Simulation summary

Formula, Space group, Case, Theory, Remark, Result, experiment
Cr4GdRb5O16, #10, -, DFT (r2SCAN), -, volume 16.5 Å³ per atom, -
ZnSe, #186, -, DFT (r2SCAN), -, ratio of bulk modulus to shear modulus 2.17; longitudinal wave velocity 4.47 km s⁻¹; transverse sound velocity 2.39 km s⁻¹; mean sound speed 2.67 km s⁻¹; Debye temperature 280 K; minimal lattice thermal conductivity (k_min) 0.64 W m-1 K-1, "ZnSe (F-43m): longitudinal speed of sound = 4.58 km/s, transverse speed of sound = 2.46 km/s, Debye temperature = 273 K"
AgCuPdMg3Y3, #174, -, DFT (r2SCAN), -, "resistivity × MFP, worst axis 24.0 ×10⁻¹⁶ Ω m²", -
RhMoTi2, #123, -, DFT (r2SCAN), -, bulk elastic modulus 195 GPa, -
Ga2CuAsTe2, #119, "As_{Te}, in the growth that favours it most", r²SCAN+rVV10 with HSE06 band edges, -, formation energy in the 0 charge state with the Fermi level at the valence band maximum 0.64 eV; formation energy in the -1 charge state with the Fermi level at the valence band maximum 0.67 eV, -
amorphous 45SnO2–40ZnO–15WO3 (mol%), -, -, r²SCAN+rVV10, a learned potential made the glass, glass-limit thermal conductivity at 300 K from Cahill's formula 0.90 W m-1 K-1; high-temperature amorphous limit of thermal conductivity (Cahill–Pohl) 0.99 W m-1 K-1; longitudinal wave velocity 4.72 km s⁻¹; transverse speed of sound 2.45 km s⁻¹, -
Li4NaNBr2, #166, -, PBE0-1/3, -, "c33 66.65 GPa; c44 23.49 GPa; ν_VRH 0.243; speed of sound (longitudinal, polycrystalline) 4.734 km s⁻¹; transverse sound velocity vt of the polycrystalline aggregate 2.759 km s⁻¹; Debye temperature from elastic constants 359.0 K", -
FeBiCaO5, #14, -, r²SCAN+U, -, ratio of bulk modulus to shear modulus 2.41; longitudinal wave velocity 5.08 km s⁻¹; transverse sound velocity 2.63 km s⁻¹; mean sound speed 2.94 km s⁻¹; Debye temperature 352 K; minimal lattice thermal conductivity (k_min) 0.93 W m-1 K-1, -
Nd2HgO4, C2/m, -, r²SCAN shifted to the HSE06 gap, 4f levels left out, energy at which direct absorption first reaches 1 per micrometre 4.10 eV; calculated onset energy in excess of the band gap Eg 0.34 eV; energy at which direct absorption first reaches 10 per micrometre 4.66 eV; coefficient of direct absorption for 589 nm light 0.00 per μm; theoretical maximum power conversion efficiency of a 0.5 μm thick solar cell from direct absorption 0.0 %, -
MoO(SO4), P-1, -, r²SCAN+U, -, single-crystal elastic constant C44 69.8 GPa; single-crystal elastic constant C55 79.6 GPa; single-crystal elastic constant C66 63.3 GPa; single-crystal elastic constant C14 -23.0 GPa; single-crystal elastic constant C15 13.7 GPa; single-crystal elastic constant C16 -48.5 GPa, -
Sn3Ag2Sr, #191, -, DFT (r2SCAN), without LO-TO splitting, highest phonon wavenumber at q = 0 (without LO–TO splitting) 159 cm-1, -
CdNa2Br4, #65, -, r²SCAN+rVV10, -, calculated VBM–CBM gap 3.74 eV, -